* SrNdInO4 (Cmc21): r²SCAN (remark: 4f moments left out) total spin moment per formula unit 0.00 μB
* NbOsSi2 (Pbam): r²SCAN total spin moment 0.00 μB per formula unit
* Au2Sb3 (R-3m): r2SCAN+rVV10 total spin moment per formula unit 0.00 μB
* Y4Ge3Si (Pmm2): r²SCAN total spin moment 0.00 μB/formula unit
* TiTaRu4AlSi (P4/mmm): HSE06 total spin moment per formula unit 0.00 μB
* Fe2PtNi (I-4m2): HSEsol magnetic moment per formula unit 7.75 μB
* CoPtCu2 (P4mm): SCAN (remark: another spin order may be lower) total magnetic moment 2.04 μB/formula unit
* Na2ScPuO6 (R-3): r2SCAN+U total magnetic moment per formula unit 0.00 μB